## ordered KLi2P0.5Sb0.5 (Pmm2, #25)
DFT (r2SCAN) results
unit cell volume (8 atoms): 197.2 Å³
volume per atom: 24.65 Å³

## Mg1 S3 Zn2 (Cm, #8)
CHGNet 0.3.0 (machine-learned potential) results
unit cell volume: 508.2 Å³
number of formula units Z: 4

## Mg2 Pt3 Se6 Tl2 (R-3m, #166)
r²SCAN+rVV10 results
volume of the unit cell (hexagonal axes): 902.5 Å³
number of formula units Z: 3
volume per atom: 23.14 Å³

## Al1 As3 B1 Ga1 (P3m1, #156)
TM results
volume of the conventional unit cell (6 atoms): 117.3 Å³

## RbBiS2 (R-3m)
PET-OMAD-S (machine-learned potential) results
conventional cell volume (hexagonal axes): 335.8 Å³
number of atoms in the cell: 12
volume per atom: 27.99 Å³

## vanadium digermanide (VGe2) (I4/mmm, #139)
PET-OMAD-S (machine-learned potential) results
conventional cell volume: 85.67 Å³
number of formula units Z: 2

## RhCo2Ir2Al5 (P4/mmm)
DFT (r2SCAN) results
cell volume (Z = 1): 125.8 Å³
volume per atom: 12.58 Å³

## Co1 Mn1 Se3 (Pmn2_1, #31)
r²SCAN+rVV10 results
cell volume: 193.5 Å³
number of atoms in the cell: 10
volume per atom: 19.35 Å³

## Al1 Ga4 Zn3 (R-3m, #166)
DFT (PBEsol) results
volume of the conventional unit cell (hexagonal axes, 24 atoms): 386.8 Å³

## Ba2 O8 Zr3 (C2/m, #12)
DFT (PBEsol) results
unit cell volume: 423.7 Å³
number of formula units Z: 2

## Al1 As2 Ga2 In1 Sb2 (Cm, #8)
hybrid DFT (HSE06) results
unit cell volume: 436.0 Å³
number of formula units Z: 2

## Al3 La3 Ru2 (C2/m, #12)
DFT (r2SCAN) results
conventional cell volume (16 atoms): 381.8 Å³

## K2Li2SeTe (P4mm)
mBEEF results
conventional cell volume: 162.0 Å³
number of atoms in the cell: 6

## Cd2SnGePSb3 (P1)
DFT (r2SCAN) results
volume of the conventional unit cell: 245.5 Å³
number of atoms in the cell: 8
volume per atom: 30.69 Å³

## Ti3Si (P42/n)
DFT (r2SCAN) results
unit cell volume: 519.4 Å³
number of atoms in the cell: 32

## Ba1 La10 O1 Rh3 Ru7 Si8 (Amm2, #38)
DFT (r2SCAN) results
volume of the unit cell: 1389 Å³
number of formula units Z: 2